Calculated properties

| crystal | symmetry | method | remark | result |
|---|---|---|---|---|
| Ti₃PtGa₂ | P4/mmm, tetragonal | DFT-r2SCAN | - | magnetic moment 0.00 μB/formula unit |
| GaAsSe₃ | Cmc2₁, orthorhombic | HSE06+D3 | - | magnetic moment per formula unit 0.00 μB |
| Sr₈Cu₁₅InO₁₆ | C2/m, monoclinic | DFT-HSE06 | - | net magnetic moment 0.00 μB per formula unit |
| TiAg | Pm-3m, cubic | DFT-PBEsol | another spin order may be lower | total moment μ_tot 1.00 μB per formula unit |
| SrRh₃Sb₂ | C2/m, monoclinic | DFT-PBEsol | - | net magnetic moment 0.00 μB/formula unit |
| Ti₂SnO₆ | P4₂/mnm, tetragonal | r²SCAN+rVV10 | - | net magnetic moment 0.00 μB per formula unit |
| Y₂C electride | R-3m, rhombohedral | r²SCAN+D4 | - | net moment 0.29 μB/formula unit |
| WFe₂Al | Fm-3m, cubic | WC | not the ground state | net moment per formula unit 0.89 μB |
| Mg2ZnO3 | R3m | DFT-r2SCAN | - | net magnetisation per formula unit 0.00 μ_B |
| SrNp(PO₄)₂ | Cmce, orthorhombic | DFT-r2SCAN | - | magnetic moment 0.00 μB/formula unit |
| Ga₃Se₂S | C2/m, monoclinic | r²SCAN+rVV10 | - | net magnetic moment 0.00 μB/formula unit |
| YCoGa | Pnma, orthorhombic | DFT-r2SCAN | - | net moment 0.00 μB/formula unit |
| TbScGe | I4/mmm, tetragonal | DFT-HSE06 | - | magnetic moment per formula unit 6.91 μB |
| Y₂Co₅P₂ | P4/mmm, tetragonal | optB86b-vdW | another spin order may be lower | magnetic moment per formula unit 0.53 μB |
| ScTiCrB6 | Pmma | DFT-PBE | - | magnetic moment 0.00 μB per formula unit |
| Pb₂MnZnO₂SeS | P3m1, trigonal | DFT-HSE06 | another spin order may be lower | magnetic moment 5.00 μB per formula unit |
| Sc₃RuCo₂Ga₃ | P-62m, hexagonal | DFT-PBEsol | doubtful; another spin order may be lower | magnetic moment 0.50 μB per formula unit |
| Ag2MoS4 | I-42m | DFT-PBE | - | total magnetic moment 0.00 μB/formula unit |
| La2LuGaO6 | P21/c | DFT-PBE | - | total spin moment 0.00 μB per formula unit |
| Cs₂PbS₃ | C2/m, monoclinic | DFT-r2SCAN | - | total magnetic moment 0.00 μB per formula unit |
| K₂SrCdSb₂ | Pmc2₁, orthorhombic | DFT-r2SCAN | - | magnetic moment per formula unit 0.00 μB |
| KOH | Cmc2₁, orthorhombic | r²SCAN+rVV10 | - | magnetic moment 0.00 μB/formula unit |
| SnSb3 | R-3m | DFT-r2SCAN | - | total spin moment 0.00 μB/formula unit |
| LiGeSbTe3 | Imm2 | DFT-r2SCAN | - | magnetic moment 0.00 μB per formula unit |
| Mg₂V₂IBr₇ | Cm, monoclinic | vdW-DF-cx | not the ground state | net magnetic moment 6.0 μB per formula unit |
| Rb₂Pt₃Te₄ | Fmmm, orthorhombic | DFT-r2SCAN | - | magnetic moment per formula unit 0.00 μB |
| Mn₃TeI₄ | R3m, rhombohedral | r²SCAN+U+rVV10 | the magnetic order is undecided | magnetic moment per formula unit 5.00 μB |
| Hf3NbCo8 | R3m | DFT-r2SCAN | - | net magnetic moment 9.25 μB per formula unit |
| ZrNb₄Si₂Sb | I4/mcm, tetragonal | DFT-r2SCAN | - | net magnetisation per formula unit 0.00 μ_B |
| CaCdAs₂ | P2₁/m, monoclinic | r²SCAN+rVV10 | - | total spin moment 0.00 μB per formula unit |
| Ni2TiO4 | Cmmm | DFT-r2SCAN | - | net magnetic moment 0.00 μB per formula unit |
| Sc₄GaS₃ | I4/mmm, tetragonal | r²SCAN+rVV10 | - | magnetic moment per formula unit 0.00 μB |